Calculations on potassium cobalt oxide (KCoO2) in P4/nmm with r²SCAN+U yield a unit cell volume (8 atoms) of 114.2 Å³ and a volume per atom of 14.27 Å³. With DFT (r2SCAN), we obtain for CuGeAsTe in R3m a unit cell volume (hexagonal axes, Z = 3) of 294.6 Å³. With AM05, we obtain for SrNiRuGe2 in I-4m2 a volume of the conventional unit cell of 180.0 Å³, a number of atoms in the cell of 10 and a volume per atom of 18.00 Å³. With DFT (PBEsol), we obtain for Co3InN in Pm-3m a unit cell volume of 54.46 Å³ and a number of formula units Z of 1. Calculations on barium titanium phosphide (BaTiP2) in C2/c with DFT (r2SCAN) yield a unit cell volume (16 atoms) of 446.6 Å³. With DFT (r2SCAN), we obtain for lanthanum gold germanide (LaAu2Ge2) in I4/mmm a cell volume V of 209.7 Å³, a number of atoms in the cell of 10 and a volume per atom of 20.97 Å³. With hybrid DFT (HSE06), we obtain for Rb2HfClBr5 in I4mm a unit cell volume (18 atoms) of 630.4 Å³. Calculations on silver mercury bromide (Ag3HgBr3) in C2/m with r²SCAN+rVV10 yield a cell volume of 752.9 Å³ and a number of formula units Z of 4. With r²SCAN+rVV10, we obtain for CuHgPCl in P-1 a cell volume (48 atoms) of 981.1 Å³. With SevenNet-0 (machine-learned potential), we obtain for BiSbSn2O7 in Imma a unit cell volume of 608.3 Å³ and a number of atoms in the cell of 44. With r²SCAN+rVV10, we obtain for NbTc2Sb in Fm-3m a volume of the conventional unit cell of 257.1 Å³, a number of formula units Z of 4 and a volume per atom of 16.07 Å³. With DFT (PBEsol), we obtain for ordered Mg0.2Zn0.8S0.6Se0.4 in Imm2 a unit cell volume (20 atoms) of 421.7 Å³ and a volume per atom of 21.09 Å³.